Simulation summary

UPdAs in P63/mmc by r2SCAN meta-GGA (remark: the magnetic order is undecided) -> total magnetic moment 0.00 μB per formula unit
PaFe2Ga in Fm-3m by r2SCAN meta-GGA -> total magnetic moment 4.05 μB per formula unit
Hf6Pt2As in P-62m by r2SCAN meta-GGA -> total magnetic moment 0.00 μB per formula unit
Ni2PtGeO6 in R3 by r²SCAN+U -> total magnetic moment 0.00 μB per formula unit
BaHf(BO3)2 in R-3 by r2SCAN meta-GGA -> total magnetic moment 0.00 μB per formula unit
Na2CrMoO4 in P2/m by r²SCAN+U -> total magnetic moment 0.00 μB per formula unit
NaLa2BiSeS in R3m by rev-vdW-DF2 -> total magnetic moment 0.00 μB per formula unit
ZrWIr4 in P4/mmm by r2SCAN meta-GGA -> total magnetic moment 0.00 μB per formula unit
L12 Fe3Al in Pm-3m by r²SCAN+rVV10 -> total magnetic moment 7.18 μB per formula unit
VCrCl4I2 in C2/m by rVV10 (remark: not the ground state) -> total magnetic moment 4.97 μB per formula unit
PdRe2O8 in Fddd by vdW-DF3-opt2 -> total magnetic moment 0.00 μB per formula unit
CsDyW2O8 in C2/c by r²SCAN+rVV10 (remark: 4f moments left out) -> total magnetic moment 0.00 μB per formula unit
TaIr8 in I4/mmm by r2SCAN meta-GGA -> total magnetic moment 0.00 μB per formula unit
MgAu3Al5 in P4/nmm by r2SCAN meta-GGA -> total magnetic moment 0.00 μB per formula unit
Pb2BiVO6 in P4/mmm by DFT (PBEsol) (remark: not the ground state) -> total magnetic moment 0.97 μB per formula unit
CrNi6Pb in P4/mmm by r2SCAN meta-GGA (remark: another spin order may be lower) -> total magnetic moment 2.11 μB per formula unit